Simulation summary

r2SCAN with spin–orbit coupling run on HfNb₂Co₉ (space group R-3m) finished: magnetic anisotropy constant = 2.88 MJ/m³, magnetic anisotropy energy = 0.31 meV per magnetic atom, magnetic anisotropy field = 7.0 T, magnetic hardness parameter = 1.83, bound on the energy product = 214 kJ/m³, spin magnetisation = 1.04 T
r2SCAN with spin–orbit coupling run on TiFeRhSi (space group F-43m) finished: magnetic anisotropy constant = -0.67 MJ/m³, magnetic anisotropy energy = -0.21 meV per magnetic atom
r2SCAN with spin–orbit coupling run on TlCrVCl₆ (space group P-31c) finished: magnetic anisotropy constant = -0.033 MJ/m³, magnetic anisotropy energy = -0.025 meV per magnetic atom, spin magnetisation = 0.29 T
r2SCAN with spin–orbit coupling run on V₃Te₄ (space group C2/m) finished: magnetic anisotropy constant = 0.90 MJ/m³, magnetic anisotropy energy = 0.32 meV per magnetic atom, magnetic anisotropy field = 4.8 T, magnetic hardness parameter = 2.24, bound on the energy product = 45 kJ/m³, spin magnetisation = 0.48 T